Computed values

With r2SCAN+rVV10, we obtain for Fm-3m Li2Te(110) on I-42d CuInS2(110) a work per unit area to separate the interface into two free surfaces of 0.470 J/m², a minimum atom–atom distance between film and substrate of 2.56 Å and an interface dipole Δ of -0.666 eV. With BEEF-vdW, we obtain for Al2O8P2Sn (space group P-3) an atomic volume of 17.8 Å^3/atom. Calculations on BLuNi4 (space group P6/mmm) with DFT-r2SCAN yield an electronic density of states at the Fermi level N(EF) of 0.39 per eV per atom. Calculations on the (20-21) surface plane of Al9Co2Sr (space group P6/mmm) (spin polarization neglected) with DFT-r2SCAN yield a surface energy σ of 1.41 J/m². Calculations on BSc6Sn2 (space group Fm-3m) with DFT-r2SCAN yield a mean Sc Bader volume of 14.1 Å3, a mean Sn Bader volume of 42.1 Å3 and a mean B Bader volume of 20.3 Å3. With DFT-r2SCAN, we obtain for NiScSi2Ti (space group C2/m) a single-crystal elastic constant C46 of 16.9 GPa. With DFT-r2SCAN, we obtain for In2Nb (space group P4/mmm) a N_4d(EF) of Nb in states/(eV·Nb atom) of 0.64, a N_5s(EF) of In in states/(eV·In atom) of 0.025 and a N_5p(EF) of In in states/(eV·In atom) of 0.13. Calculations on gamma-nitrogen (N) with r2SCAN+rVV10 yield an atomic volume of 20.2 Å^3/atom. With DFT-r2SCAN, we obtain for B4O12Sc3Tl (space group R32) a one-dimensional rms displacement of Tl atoms at 0 K of 0.033 Å, a one-dimensional rms displacement of Sc atoms at 0 K of 0.041 Å, a one-dimensional rms displacement of B atoms at 0 K of 0.052 Å and a one-dimensional rms displacement of O atoms at 0 K of 0.058 Å. With DFT-r2SCAN, we obtain for Gd2Ni12P7 (space group P-6) a P 3p orbital occupancy per atom of 3.8 and a mean energy of the filled phosphorus 3p states measured from the Fermi level of -5.33 eV. With r2SCAN+rVV10, we obtain for Bi4RbS6 (space group Cmcm) an electronic density of states N(EF) with SO coupling of 0.15 per eV per atom. With evGW0 from r2SCAN, we obtain for Cd2P4SiSn (space group I-4) a lowest direct quasiparticle bandgap at the evGW₀ level of 2.04 eV. Calculations on In3La8Ni (space group P63mc) with DFT-r2SCAN yield an In quadrupolar coupling constant CQ (absolute value) of 61.5 MHz and a highest ν_NQR(In) of 10.2 MHz. With DFT-PBEsol, we obtain for ordered Sn0.5Si0.5O2 (space group Pnc2) a Debye temperature from elastic constants of 594.5 K. With DFT-PBEsol, we obtain for a neutral Se vacancy in ZnCd3Se4 (space group P-43m) (32-atom cell, from the pure elements) a formation enthalpy of 2.51 eV. Calculations on CuRu3Ti4 (space group Pmmm) (lattice parameters set to Ti4Co3Cu values) with PET-OMat-S (machine-learned potential) yield a lowest zone-centre optic mode frequency (negative when imaginary) of 74.28 cm⁻¹.